With PBEsol, we obtain for LaRhAs (space group I4_1md) a cell volume V (Z = 4) of 256.6 Å³. With r²SCAN, we obtain for SrLa3Cr4O12 (space group Cm) a cell volume V of 461.6 Å³ and a number of formula units Z of 2. With PET-OMat-S (machine-learned potential), we obtain for Ni3Cu5 (space group Fmmm) a cell volume V (Z = 4) of 362.5 Å³. With r²SCAN+rVV10, we obtain for C12H28BrN (space group I-4) a cell volume V of 686.3 Å³ and a number of atoms in the cell of 84. With r²SCAN, we obtain for Co (space group Fm-3m) a cell volume V (4 atoms) of 43.70 Å³. Calculations on SnBi (space group Fm-3m) with SCAN yield a cell volume V (8 atoms) of 247.6 Å³. With r²SCAN+U, we obtain for Zn2CoPoO6 (space group C2/c) a cell volume V (Z = 4) of 485.2 Å³. With PBEsol, we obtain for In4Al2Sb3As3 (space group Pmm2) a cell volume V of 353.3 Å³ and a number of formula units Z of 1. With PBE, we obtain for Li6NCl3 (space group I4/m) a cell volume V (20 atoms) of 315.9 Å³. Calculations on CoNi5 (space group Cmmm) with PBEsol yield a cell volume V of 124.5 Å³ and a number of atoms in the cell of 12. With PBE+U, we obtain for AgFeMnO4 (space group Pnma) a cell volume V (Z = 4) of 331.0 Å³ and a volume per atom of 11.82 Å³. Calculations on RbHgBr3 (space group Pm-3m) with PET-OMat-S (machine-learned potential) yield a cell volume V (5 atoms) of 180.2 Å³. Calculations on ordered Hg0.5Zn0.5S (space group R3m) with r²SCAN yield a cell volume V (hexagonal axes) of 271.2 Å³ and a number of atoms in the cell of 12. Calculations on Ta3Ge2Si4 (space group C2) with PET-OMat-S (machine-learned potential) yield a cell volume V (18 atoms) of 274.9 Å³ and a volume per atom of 15.27 Å³. Calculations on YNiSb (space group F-43m) with revPBE yield a cell volume V of 262.7 Å³ and a number of atoms in the cell of 12. Calculations on NaCeMo2O8 (space group I-4) with r²SCAN yield a cell volume V (24 atoms) of 325.4 Å³.